Calculated properties

Cl6FeTh (#15) | r2SCAN+U+rVV10 | unit cell volume: 896.3 Å³ | number of formula units Z: 4
Co3GeNiSi3 (#146) | GGA-PBEsol | unit cell volume (hexagonal axes): 264.4 Å³ | number of atoms in the cell: 24 | volume per atom: 11.02 Å³
O6Si2Ti (#15) | HSE | unit cell volume: 419.8 Å³ | number of formula units Z: 4 | volume per atom: 11.66 Å³
La3RuSn (#221) | optPBE-vdW | unit cell volume (Z = 1): 163.9 Å³
rock salt magnesium sulfide | LDA | unit cell volume (8 atoms): 134.8 Å³
AsGa4P2Sb (#121) | GGA-PBEsol | unit cell volume: 362.4 Å³ | number of formula units Z: 2
Mn3AlTe6 (Pm) | SevenNet-0 (machine-learned potential) | unit cell volume (Z = 1): 300.2 Å³
TiGa2 (I4/mmm) | GGA-PBEsol | unit cell volume (Z = 2): 94.65 Å³
Au3Pt13Zr4 (#164) | GGA-PBEsol | unit cell volume: 643.2 Å³ | number of formula units Z: 2
AgCuBi (C2/m) | r²SCAN | unit cell volume (Z = 4): 261.0 Å³
AsPd5Zn (#123) | vdW-DF3-opt1 | unit cell volume: 107.2 Å³ | number of atoms in the cell: 7
Br2Cl4HfRb2 (#139) | r²SCAN | unit cell volume (Z = 2): 561.8 Å³ | volume per atom: 31.21 Å³
B4Cr2V (#71) | r²SCAN | unit cell volume: 114.4 Å³ | number of atoms in the cell: 14 | volume per atom: 8.170 Å³
Al6Dy2PtSi4 (#166) | r²SCAN | unit cell volume (hexagonal axes, 39 atoms): 755.4 Å³
CuOSeY (#129) | HSE | unit cell volume: 131.6 Å³ | number of atoms in the cell: 8
CaF9Mn2Rb3 (#164) | r2SCAN+U | unit cell volume (Z = 1): 240.0 Å³